1. monoclinic CrFe$_{5}$Ni$_{6}$ (C2/m, monoclinic): r2SCAN E above hull 49 meV per atom, cohesive energy E$_{c}$ 4.61 eV atom⁻¹, total density of states (TDOS) at E$_{F}$ 0.57 per eV per atom, γ$_{band}$ 16.1 mJ/(mol K²), calculated density 8.38 g/cc
2. HfTiPt6 (P4/mmm): r2SCAN E above hull 9 meV per atom, cohesive energy E$_{c}$ 6.67 eV atom⁻¹, total density of states (TDOS) at E$_{F}$ 0.14 per eV per atom, γ$_{band}$ 2.56 mJ/(mol K²), calculated density 18.6 g/cc, heat of formation with spin-orbit effects included -1.004 eV atom⁻¹
3. Pt6AgAuB2 (P6/mmm): r2SCAN E above hull 24 meV per atom, cohesive energy E$_{c}$ 5.49 eV atom⁻¹, total density of states (TDOS) at E$_{F}$ 0.35 per eV per atom, γ$_{band}$ 8.2 mJ/(mol K²), calculated density 16.95 g/cc, heat of formation with spin-orbit effects included -0.182 eV atom⁻¹
4. Gd4SnSe3 (I4/mmm): r2SCAN+rVV10 E above hull 0.0 meV per atom, cohesive energy E$_{c}$ 5.37 eV atom⁻¹, total density of states (TDOS) at E$_{F}$ 0.39 per eV per atom, γ$_{band}$ 7.36 mJ/(mol K²), calculated density 7.85 g/cc, heat of formation with spin-orbit effects included -1.780 eV atom⁻¹